Calculated properties

crystal, symmetry, method, remark, result
Nd4InSbS9, "P43212, no. 96", revPBE, -, volume of the conventional unit cell (Z = 8) 3041 Å³
MgGeAs2, I-42d, WC, -, volume of the conventional unit cell 404.3 Å³; number of atoms in the cell 16
AuSn8Sb, "C222, no. 21", LAK, -, volume of the conventional unit cell 617.2 Å³; number of atoms in the cell 20; volume per atom 30.86 Å³
Nb7Ni6, "R-3m, no. 166", DFT (PBE), -, "volume of the conventional unit cell (hexagonal axes, Z = 3) 566.2 Å³"
gallosilicate bromide sodalite (Na4Ga3Si3O12Br), -, DFT (r2SCAN), -, volume of the conventional unit cell (Z = 2) 729.1 Å³
AlGa3P2N2, I4/mmm, hybrid DFT (HSE06), -, volume of the conventional unit cell 208.2 Å³; number of formula units Z 2
Li3Mn2SnP, "P4mm, no. 99", DFT (r2SCAN), -, volume of the conventional unit cell 118.3 Å³; number of atoms in the cell 7; volume per atom 16.90 Å³
Eu3B2Se6, "C2/c, no. 15", PBE+U, -, volume of the conventional unit cell (44 atoms) 1171 Å³
GeSnSSe, "R3m, no. 160", DFT (r2SCAN), doubtful: it relaxed to a cell whose proportions differ from the given one's by over 8%, volume of the conventional unit cell (hexagonal axes) 297.3 Å³; number of formula units Z 3
In3CrO6, "Ia-3, no. 206", DFT (r2SCAN), -, volume of the conventional unit cell (Z = 8) 981.6 Å³
γ-CuBr, "F-43m, no. 216", GFN1-xTB (tight binding), -, volume of the conventional unit cell 196.0 Å³; number of atoms in the cell 8; volume per atom 24.50 Å³
cinnabar-type HgSe, "P3221, no. 154", r²SCAN+D4, -, volume of the conventional unit cell (Z = 3) 160.4 Å³
IrNiCu2, "Cm, no. 8", DFT (PBE), -, volume of the conventional unit cell 100.7 Å³; number of atoms in the cell 8
α-Bi2O3, P21/c, vdW-DF2, -, volume of the conventional unit cell (20 atoms) 366.4 Å³
PdSeO4, C2/c, HSE06+D3, -, volume of the conventional unit cell 339.4 Å³; number of atoms in the cell 24
ordered Ge0.4375Si0.5625, "P3m1, no. 156", N12, -, volume of the conventional unit cell (16 atoms) 329.3 Å³
β-InSe, -, HSE06+D3, -, volume of the conventional unit cell (8 atoms) 242.1 Å³
rock-salt NdSe, "Fm-3m, no. 225", PBE+U, -, volume of the conventional unit cell 213.6 Å³; number of formula units Z 4
MgNb2O2F8, C2/m, r²SCAN+D3(BJ), -, volume of the conventional unit cell (Z = 2) 405.2 Å³
Eu2O2(SO4), "C2/c, no. 15", AM05, -, volume of the conventional unit cell (Z = 4) 445.7 Å³
FePt3Ni2, "Cmmm, no. 65", SevenNet-0 (machine-learned potential), -, volume of the conventional unit cell (12 atoms) 161.5 Å³
MoCrC2, P-3m1, DFT (PBEsol), -, volume of the conventional unit cell (4 atoms) 37.01 Å³
Ti5OsAs2, "I4/mcm, no. 140", DFT (PBE), -, volume of the conventional unit cell 518.1 Å³; number of atoms in the cell 32
Zn3SSeTe, P3m1, DFT (PBE), -, volume of the conventional unit cell (Z = 1) 146.0 Å³